Ge7C3 (Imm2)
functional: PBEsol
S-wave velocity of the polycrystalline material: 3.434 km/s
elastic Debye temperature θD: 452.7 K

Ba2AsSe5 (Cm)
functional: r2SCAN+rVV10
average volume of barium atoms by Bader partitioning: 27.5 Å^3
average volume of arsenic atoms by Bader partitioning: 21.3 Å^3
average volume of selenium atoms by Bader partitioning: 32.4 Å^3

NaCd2CrF8 (Cmmm)
functional: r2SCAN+U shifted to the HSE06 gap
refractive index at 589 nm for light polarized along a: 1.49
n (E ∥ b, λ = 589 nm): 1.51
refractive index along the c axis at 589 nm: 1.52

Ba3GdIrO6 (R-3c)
functional: r²SCAN
me*: 1.20 m0